Calculations on a lead-for-hafnium substitution (PbHf) in non-crystalline O-Hf (33.3 at.% Hf, balance O) (arithmetic mean over sites) with hybrid DFT (HSE06) (remark: this method failed its lab check; a learned potential made the glass) yield a U_eff = E(q+1) + E(q−1) − 2E(q) at q = -1 of -0.68 eV.
With hybrid DFT (HSE06), we obtain for an interstitial carbon atom (C_{i}) in non-crystalline O-La (40 at.% La, balance O) (arithmetic mean over sites) (remark: this method failed its lab check; a learned potential made the glass) a U_eff = E(q+1) + E(q−1) − 2E(q) at q = +3 of -1.70 eV, a U_eff = E(q+1) + E(q−1) − 2E(q) at q = +2 of 1.79 eV, a U_eff = E(q+1) + E(q−1) − 2E(q) at q = +1 of -0.21 eV, a U_eff = E(q+1) + E(q−1) − 2E(q) at q = 0 of -0.23 eV, a U_eff = E(q+1) + E(q−1) − 2E(q) at q = -1 of 0.11 eV and a U_eff = E(q+1) + E(q−1) − 2E(q) at q = -2 of 0.12 eV.
Calculations on an interstitial nitrogen atom (N_{i}) in non-crystalline O-Ga (40 at.% Ga, balance O) (arithmetic mean over sites) with hybrid DFT (HSE06) (remark: this method failed its lab check; a learned potential made the glass) yield a U_eff = E(q+1) + E(q−1) − 2E(q) at q = 0 of 0.54 eV, a U_eff = E(q+1) + E(q−1) − 2E(q) at q = -1 of 0.39 eV and a U_eff = E(q+1) + E(q−1) − 2E(q) at q = -2 of -0.56 eV.
Calculations on Ni on Al's site in amorphous Al2O3 (mean over sites) with hybrid DFT (HSE06) (remark: this method failed its lab check; a learned potential made the glass; only 3 of 6 sites gave a value) yield a U_eff = E(q+1) + E(q−1) − 2E(q) at q = 0 of 1.17 eV.